When cubic Na2CdPb in F-43m is calculated with r2SCAN, the wavelength of the dip in reflectivity is 410 nm and the reflectivity at the bottom of the spectral dip is 58 %.
When cubic Np2N3 in Ia-3 is calculated with r2SCAN, the wavelength of the dip in reflectivity is 520 nm and the reflectivity at the bottom of the spectral dip is 27 %.
When Zr2CuAu3Al2 in P3m1 is calculated with r2SCAN, the wavelength of the dip in reflectivity is 690 nm and the reflectivity at the bottom of the spectral dip is 48 %.
When orthorhombic BaOs2Si2 in Fddd is calculated with r2SCAN, the wavelength of the dip in reflectivity is 690 nm and the reflectivity at the bottom of the spectral dip is 38 %.
When monoclinic HfIrZn11 in C2/m is calculated with r2SCAN, the wavelength of the dip in reflectivity is 480 nm and the reflectivity at the bottom of the spectral dip is 50 %.
We ran r2SCAN on orthorhombic Ba4IrGa3 in Pmm2 and found that its wavelength of the dip in reflectivity is 480 nm and its reflectivity at the bottom of the spectral dip is 45 %.
When hexagonal CaNi3Zn2 in P6/mmm is calculated with r2SCAN, the wavelength of the dip in reflectivity is 420 nm and the reflectivity at the bottom of the spectral dip is 40 %.
We ran r2SCAN on NdNiGa in Pnma and found that its wavelength of the dip in reflectivity is 420 nm and its reflectivity at the bottom of the spectral dip is 47 %.
We ran r2SCAN on trigonal Ca3Ag2Ge in P-3m1 and found that its wavelength of the dip in reflectivity is 410 nm and its reflectivity at the bottom of the spectral dip is 45 %.
We ran r2SCAN on tetragonal V2CrRh in P4/mmm and found that its wavelength of the dip in reflectivity is 550 nm and its reflectivity at the bottom of the spectral dip is 57 %.
When Sc4AsPTe2 in P2/m is calculated with r2SCAN, the wavelength of the dip in reflectivity is 470 nm and the reflectivity at the bottom of the spectral dip is 31 %.
When tetragonal Ni4CBi2 in I4/mmm is calculated with r2SCAN, the wavelength of the dip in reflectivity is 410 nm and the reflectivity at the bottom of the spectral dip is 47 %.